Calculated properties

Measurements on AlP (F-43m) at ambient pressure find a Debye temperature of 687 K (300 K). Within GGA-PBEsol, zinc blende aluminum phosphide (at 8 GPa) is found to have a C44 of 60.05 GPa, a Poisson's ratio (Voigt–Reuss–Hill average) of 0.333, an aggregate compressional wave velocity V_P of 8.346 km s⁻¹, a polycrystalline transverse sound velocity of 4.176 km s⁻¹ and a Debye temperature Θ_D from the average sound velocity of 523.7 K.